DFT results

BeCs3F5 (space group I4/mcm) | r²SCAN | ⟨q_Bader⟩(Cs): 0.91 e | ⟨q_Bader⟩(Be): 1.78 e | ⟨q_Bader⟩(F): -0.90 e
TaIn2F8 (space group P-1) | r2SCAN+rVV10 | ⟨q_Bader⟩(In): 1.28 e | ⟨q_Bader⟩(Ta): 3.28 e | ⟨q_Bader⟩(F): -0.73 e
Na8OBr3Cl3 (space group R-3m) | r2SCAN+rVV10 | ⟨q_Bader⟩(Na): 0.87 e | ⟨q_Bader⟩(O): -1.62 e | ⟨q_Bader⟩(Br): -0.87 e | ⟨q_Bader⟩(Cl): -0.89 e
Th2Ga2Te (space group R-3m) | r2SCAN+rVV10 | ⟨q_Bader⟩(Th): 1.54 e | ⟨q_Bader⟩(Ga): -0.88 e | ⟨q_Bader⟩(Te): -1.32 e
Sc3Ir2Au (space group P4/mmm) | r²SCAN | ⟨q_Bader⟩(Sc): 1.64 e | ⟨q_Bader⟩(Ir): -1.77 e | ⟨q_Bader⟩(Au): -1.36 e
AgB2S4O16 (space group P-1) | r²SCAN | ⟨q_Bader⟩(Ag): 1.25 e | ⟨q_Bader⟩(B): 2.46 e | ⟨q_Bader⟩(S): 4.07 e | ⟨q_Bader⟩(O): -1.40 e
Pd3Sb (space group Pmmn) | r²SCAN | ⟨q_Bader⟩(Pd): -0.19 e | ⟨q_Bader⟩(Sb): 0.58 e
Al2Mg (space group P6_3/mmc) | r²SCAN | ⟨q_Bader⟩(Mg): 1.53 e | ⟨q_Bader⟩(Al): -0.76 e
IrNi3Ge2 (space group Pmc2_1) | r²SCAN | ⟨q_Bader⟩(Ni): 0.00 e | ⟨q_Bader⟩(Ir): -0.58 e | ⟨q_Bader⟩(Ge): 0.29 e
AuNaRb2F6 (space group I4/m) | r²SCAN | ⟨q_Bader⟩(Rb): 0.91 e | ⟨q_Bader⟩(Na): 0.90 e | ⟨q_Bader⟩(Au): 1.55 e | ⟨q_Bader⟩(F): -0.71 e
Pt3FeLa2Si4 (space group P-4m2) | r²SCAN | ⟨q_Bader⟩(La): 1.61 e | ⟨q_Bader⟩(Fe): 0.18 e | ⟨q_Bader⟩(Pt): -1.80 e | ⟨q_Bader⟩(Si): 0.49 e
C15H15ClO6 (space group P2_1) | r2SCAN+rVV10 | ⟨q_Bader⟩(C): 0.42 e | ⟨q_Bader⟩(H): 0.07 e | ⟨q_Bader⟩(O): -1.18 e | ⟨q_Bader⟩(Cl): -0.26 e
GaPtNiSc (space group P-3m1) | r²SCAN | ⟨q_Bader⟩(Sc): 1.66 e | ⟨q_Bader⟩(Ni): -0.63 e | ⟨q_Bader⟩(Pt): -1.34 e | ⟨q_Bader⟩(Ga): 0.31 e
MgSr2BaCl8 (space group P2/m) | r2SCAN+rVV10 | ⟨q_Bader⟩(Ba): 1.63 e | ⟨q_Bader⟩(Sr): 1.64 e | ⟨q_Bader⟩(Mg): 1.75 e | ⟨q_Bader⟩(Cl): -0.83 e
Pd2Co3CuSe8 (space group R3m) | r²SCAN | ⟨q_Bader⟩(Cu): 0.46 e | ⟨q_Bader⟩(Co): 0.58 e | ⟨q_Bader⟩(Pd): 0.19 e | ⟨q_Bader⟩(Se): -0.32 e
C8H11ClCoN3O5P (space group C2/m) | r2SCAN+rVV10 | ⟨q_Bader⟩(Cl): -0.69 e
Al14Sr13 (space group C2/m) | r²SCAN | ⟨q_Bader⟩(Sr): 1.22 e | ⟨q_Bader⟩(Al): -1.13 e
RbAlBr4 (space group Pnma) | r2SCAN+rVV10 | ⟨q_Bader⟩(Rb): 0.88 e | ⟨q_Bader⟩(Al): 2.37 e | ⟨q_Bader⟩(Br): -0.81 e
C4H6F4Li2N2O11S4 (space group P-1) | r2SCAN+rVV10 | ⟨q_Bader⟩(Li): 0.92 e | ⟨q_Bader⟩(C): 0.77 e | ⟨q_Bader⟩(N): -1.76 e | ⟨q_Bader⟩(H): 0.09 e | ⟨q_Bader⟩(S): 3.92 e | ⟨q_Bader⟩(O): -1.34 e
Ge3Se4 (space group C2/m) | r²SCAN | ⟨q_Bader⟩(Ge): 0.79 e | ⟨q_Bader⟩(Se): -0.59 e
Mg3H5F (space group P2/m) | r²SCAN | ⟨q_Bader⟩(Mg): 1.70 e | ⟨q_Bader⟩(H): -0.83 e | ⟨q_Bader⟩(F): -0.94 e
Cu4Hf3Si4 (space group Immm) | r²SCAN | ⟨q_Bader⟩(Hf): 1.68 e | ⟨q_Bader⟩(Cu): -0.70 e | ⟨q_Bader⟩(Si): -0.56 e
GaFrP (space group Immm) | r2SCAN+rVV10 | ⟨q_Bader⟩(Fr): 0.74 e | ⟨q_Bader⟩(Ga): 0.39 e | ⟨q_Bader⟩(P): -1.13 e
Pt2RhNi (space group I4/mmm) | r²SCAN | ⟨q_Bader⟩(Ni): 0.43 e | ⟨q_Bader⟩(Rh): 0.15 e | ⟨q_Bader⟩(Pt): -0.29 e
ZnY4 (space group C2/m) | r²SCAN | ⟨q_Bader⟩(Y): 0.58 e | ⟨q_Bader⟩(Zn): -2.12 e
Ru2MnLa2 (space group Immm) | r²SCAN | ⟨q_Bader⟩(La): 1.21 e | ⟨q_Bader⟩(Mn): 0.26 e | ⟨q_Bader⟩(Ru): -1.34 e
Pd4LaCa (space group F-43m) | r²SCAN | ⟨q_Bader⟩(Ca): 1.35 e | ⟨q_Bader⟩(La): 1.44 e | ⟨q_Bader⟩(Pd): -0.70 e
Sn2Rh3Ca (space group P6mm) | r²SCAN | ⟨q_Bader⟩(Ca): 1.41 e | ⟨q_Bader⟩(Rh): -0.77 e | ⟨q_Bader⟩(Sn): 0.46 e
RuCoSr2O6 (space group C2/m) | r2SCAN+U | ⟨q_Bader⟩(Sr): 1.64 e | ⟨q_Bader⟩(Co): 1.75 e | ⟨q_Bader⟩(Ru): 2.11 e | ⟨q_Bader⟩(O): -1.19 e
La2OC2N4 (space group C2/c) | r²SCAN | ⟨q_Bader⟩(La): 2.16 e | ⟨q_Bader⟩(C): 1.68 e | ⟨q_Bader⟩(O): -1.35 e | ⟨q_Bader⟩(N): -1.58 e
NaRbTeBr6 (space group P312) | r2SCAN+rVV10 | ⟨q_Bader⟩(Rb): 0.86 e | ⟨q_Bader⟩(Na): 0.87 e | ⟨q_Bader⟩(Te): 1.47 e | ⟨q_Bader⟩(Br): -0.53 e
RhNiFe4 (space group C2/m) | r²SCAN | ⟨q_Bader⟩(Fe): 0.27 e | ⟨q_Bader⟩(Ni): -0.32 e | ⟨q_Bader⟩(Rh): -0.75 e